First-principles data

formula & symmetry & method & result \\
\hline
CaAu3Sb & P21/c & r2SCAN & gold 5d occupation number per atom 9.8; occupied Au 5d band center relative to the Fermi level -4.46 eV; antimony 5s occupation number per atom 1.8; occupied Sb 5s band center relative to the Fermi level -9.49 eV; antimony 5p occupation number per atom 3.9; occupied Sb 5p band center relative to the Fermi level -3.23 eV \\
Ga2AlN2As & Imm2 & SevenNet-0 (machine-learned potential) & polycrystalline shear modulus in the Voigt-Reuss-Hill approximation 33.48 GPa; E$_{Hill}$ 88.63 GPa; Hill-averaged Poisson ratio 0.324; calculated Vickers hardness (empirical relation) 5.056 GPa; v$_L$ (polycrystal) 5.049 km s⁻¹; aggregate shear-wave velocity V$_S$ 2.579 km s⁻¹ \\
Y$_2$ScN$_3$ & P-3m1 & r2SCAN & shear modulus G 134 GPa; E-modulus 322 GPa \\
CeHo3S6 & P21/m & r2SCAN & energy separation to the next valence band of the same spin 0.00 eV; E$_{VBM}$ − E$_{VBM}$(opposite spin) 0.84 eV \\
MnGaAl & Amm2 & r2SCAN & formation energy from the elements -0.2 eV atom⁻¹ \\
FePd$_2$Pt$_5$ & I4/mmm & r2SCAN & mean interband ε″ (800–2500 nm) 79 \\
C$_9$H$_{14}$BrNO & Cc & r2SCAN+rVV10 & electron density-of-states effective mass 5.2 mₑ; conduction band effective density of states N$_c$ at 300 K 3e+20 cm⁻³; energy of the next conduction band above the lowest one 0.00 eV; m$_h$* 12 mₑ; DOS effective mass m*$_{DOS}$ (holes) 10 mₑ; N$_v$ at 300 K 8e+20 cm⁻³ \\
Mg$_2$La$_3$YO$_8$ & Amm2 & MGGAC & theoretical E$_g$ 3.2 eV \\